- GaBAsSb (I2$_{1}$2$_{1}$2$_{1}$): GGA-PBEsol volume of the conventional unit cell (16 atoms) 319.7 Å³, volume per atom 19.98 Å³
- ZnLaGeI (R$\bar{3}$m): HSE06+D3 volume of the conventional unit cell (hexagonal axes, 24 atoms) 708.2 Å³
- MgAu2CoC (P4/mmm): GGA-PBEsol unit cell volume (5 atoms) 70.08 Å³
- Zn$_{2}$IrSc$_{3}$ (P4/mmm): r²SCAN cell volume V 107.3 Å³, number of formula units Z 1
- SnNiAgSc (F$\bar{4}$3m): MS2 volume of the unit cell (Z = 4) 269.9 Å³, volume per atom 16.87 Å³
- InSc$_{3}$O$_{6}$ (R3): r²SCAN unit-cell volume (hexagonal axes) 358.5 Å³, number of atoms in the cell 30, volume per atom 11.95 Å³
- NbMo2W (Ama2): PET-OMat-S (machine-learned potential) conventional cell volume (Z = 4) 268.3 Å³
- SnPdCuAg (Pm): PET-OMat-S (machine-learned potential) cell volume (8 atoms) 134.0 Å³